Calculated properties

CaO (P63/mmc) (temperature: 300, bands: hse06, carriers: holes, doping: 19) was studied in strained cells' stresses (r2SCAN), where its longitudinal modulus, as AMSET was given it equals 216 GPa.

Within strained cells' stresses (r2SCAN), NaLiS (P4/nmm) (temperature: 300, bands: hse06, carriers: holes, doping: 19) is found to have a longitudinal modulus, as AMSET was given it of 73 GPa.

Within strained cells' stresses (r2SCAN), sulvanite-type copper niobium sulfide (P-43m) (temperature: 300, bands: hse06, carriers: electrons, doping: 19) is found to have a longitudinal modulus, as AMSET was given it of 80 GPa.

BeICl (Cmmm) (temperature: 300, bands: hse06, carriers: holes, doping: 19) was studied in strained cells' stresses (r2SCAN+rVV10), where its longitudinal modulus, as AMSET was given it equals 23 GPa.

Within strained cells' stresses (r2SCAN+rVV10), CuGaI$_{4}$ (I-4) (temperature: 300, bands: hse06, carriers: holes, doping: 19) is found to have a longitudinal modulus, as AMSET was given it of 28 GPa.

Within strained cells' stresses (r2SCAN+rVV10), LuCuTe$_{2}$ (P3m1) (temperature: 600, bands: hse06, carriers: electrons, doping: 20) is found to have a longitudinal modulus, as AMSET was given it of 95 GPa.

Li$_{6}$BeO$_{4}$ (Cmcm) (temperature: 300, bands: hse06, carriers: holes, doping: 19) was studied in strained cells' stresses (r2SCAN), where its longitudinal modulus, as AMSET was given it equals 195 GPa.